orthorhombic ordered HgS0.5Se0.5 (Pmn21, orthorhombic) by PET-OMat-S (machine-learned potential) => unit-cell volume (8 atoms) 230.7 Å³, volume per atom 28.84 Å³
monoclinic Br2 Ca1 N2 (C2/m, monoclinic) by r²SCAN+rVV10 => unit-cell volume 286.5 Å³, number of formula units Z 2, volume per atom 28.65 Å³
tetragonal Hf2 Ni2 Sn1 (P42/mnm, tetragonal) by DFT (r2SCAN) => unit-cell volume 332.2 Å³, number of formula units Z 4
orthorhombic Ga1 Pt2 Rh1 (Fmmm, orthorhombic) by DFT (r2SCAN) => unit-cell volume 467.2 Å³, number of atoms in the cell 32, volume per atom 14.60 Å³